First-principles data

orthorhombic Eu2CuS3 in Pnma, No. 62 / r2SCAN / energy above hull 0.0 meV/atom / cohesive energy 4.68 eV/atom / states at Fermi level 1.13 per eV per atom / unenhanced Sommerfeld coefficient 16.02 mJ/(mol K²) / density 6.07 g/cm³; vs measured: density = 5.85 g/cm³ (orthorhombic, X-ray density)
rhombohedral Ti4Co3Rh in R-3m, No. 166 / r2SCAN / energy above hull 3 meV/atom / cohesive energy 5.30 eV/atom / states at Fermi level 0.69 per eV per atom / unenhanced Sommerfeld coefficient 12.96 mJ/(mol K²) / density 7.11 g/cm³
rhombohedral Zr6Al7 in R-3m, No. 166 / r2SCAN / energy above hull 0.0 meV/atom / cohesive energy 5.12 eV/atom / states at Fermi level 0.50 per eV per atom / unenhanced Sommerfeld coefficient 15.3 mJ/(mol K²) / density 5.01 g/cm³
orthorhombic CrUS3 in Pnma, No. 62 / r2SCAN / energy above hull 0.0 meV/atom / cohesive energy 5.07 eV/atom / states at Fermi level 0.61 per eV per atom / unenhanced Sommerfeld coefficient 7.20 mJ/(mol K²) / density 6.48 g/cm³ / formation energy with spin-orbit coupling -1.490 eV/atom; vs measured: density = 6.5 g/cm³ (ScYS3 type, single crystal, directly measured, not X-ray density)
rhombohedral NiPdTe6 in R-3, No. 148 / r²SCAN+rVV10 / energy above hull 98 meV/atom / cohesive energy 3.17 eV/atom / states at Fermi level 0.40 per eV per atom / unenhanced Sommerfeld coefficient 7.52 mJ/(mol K²) / density 7.84 g/cm³ / formation energy with spin-orbit coupling -0.126 eV/atom
tetragonal Y2Ru2In in P4/mbm, No. 127 / r2SCAN / energy above hull 58 meV/atom / cohesive energy 5.05 eV/atom / states at Fermi level 0.57 per eV per atom / unenhanced Sommerfeld coefficient 6.75 mJ/(mol K²) / density 7.74 g/cm³
LaCuZn4 in P-6m2 / r2SCAN / energy above hull 0.0 meV/atom / cohesive energy 2.62 eV/atom / states at Fermi level 0.41 per eV per atom / unenhanced Sommerfeld coefficient 5.82 mJ/(mol K²) / density 7.41 g/cm³
Zr6RuIr in I4/mmm / r2SCAN / energy above hull 73 meV/atom / cohesive energy 6.34 eV/atom / states at Fermi level 0.79 per eV per atom / unenhanced Sommerfeld coefficient 14.88 mJ/(mol K²) / density 8.64 g/cm³ / formation energy with spin-orbit coupling -0.392 eV/atom
CaZn3Ga2 in C2/m / r2SCAN / energy above hull 68 meV/atom / cohesive energy 2.32 eV/atom / states at Fermi level 0.28 per eV per atom / unenhanced Sommerfeld coefficient 3.90 mJ/(mol K²) / density 5.65 g/cm³
monoclinic K3Pb2NpSe6 in C2/m, No. 12 / r²SCAN+rVV10 / energy above hull 9 meV/atom / cohesive energy 3.73 eV/atom / states at Fermi level 0.31 per eV per atom / unenhanced Sommerfeld coefficient 8.6 mJ/(mol K²) / density 5.69 g/cm³ / formation energy with spin-orbit coupling -1.188 eV/atom
La4InSnO in Cmcm / r2SCAN / energy above hull 71 meV/atom / cohesive energy 4.83 eV/atom / states at Fermi level 0.82 per eV per atom / unenhanced Sommerfeld coefficient 13.58 mJ/(mol K²) / density 6.34 g/cm³ / formation energy with spin-orbit coupling -1.369 eV/atom
rhombohedral Mn4Ni8Ga3Ge in R-3m, No. 166 / r2SCAN / energy above hull 13 meV/atom / cohesive energy 4.27 eV/atom / states at Fermi level 0.64 per eV per atom / unenhanced Sommerfeld coefficient 24.2 mJ/(mol K²) / density 8.39 g/cm³